{"formula": "MnZrF₆·5H₂O", "sg": "C2", "xc": "r2SCAN+U+rVV10", "distance to the convex hull [meV/atom]": 0.0, "D_calc [g/cm3]": 2.74}
{"formula": "Hg₂Mg₂O₆Ru", "sg": "C2/m", "xc": "r2SCAN meta-GGA", "distance to the convex hull [meV/atom]": 44, "cohesion energy [eV/atom]": 4.03, "D_calc [g/cm3]": 7.19, "formation energy with SOC [eV/atom]": -1.517}
{"formula": "Cs₂Zn₅(HPO₄)₆·4H₂O", "sg": "P1̄", "xc": "r2SCAN+rVV10", "distance to the convex hull [meV/atom]": 4, "cohesion energy [eV/atom]": 4.45, "D_calc [g/cm3]": 3.16}
{"formula": "C₁₂H₁₁IN₂O", "sg": "P1̄", "xc": "r2SCAN+rVV10", "distance to the convex hull [meV/atom]": 231, "cohesion energy [eV/atom]": 4.97, "D_calc [g/cm3]": 1.93, "formation energy with SOC [eV/atom]": -0.078}
{"formula": "Ba₂K₃O₆U", "sg": "C2/m", "xc": "r2SCAN+U", "distance to the convex hull [meV/atom]": 0.0, "D_calc [g/cm3]": 5.20}
{"formula": "BiO₃Sc", "sg": "C2/c", "xc": "r2SCAN meta-GGA", "distance to the convex hull [meV/atom]": 25, "cohesion energy [eV/atom]": 5.51, "D_calc [g/cm3]": 7.28, "formation energy with SOC [eV/atom]": -2.459}
{"formula": "K₂SnTe₆Th₂", "sg": "C2/m", "xc": "r2SCAN+rVV10", "distance to the convex hull [meV/atom]": 19, "cohesion energy [eV/atom]": 4.23, "D_calc [g/cm3]": 5.40, "formation energy with SOC [eV/atom]": -1.218}
{"formula": "CuMgO₈Se₂", "sg": "P2₁/c", "xc": "r2SCAN meta-GGA", "distance to the convex hull [meV/atom]": 0.0, "cohesion energy [eV/atom]": 3.92, "D_calc [g/cm3]": 4.11}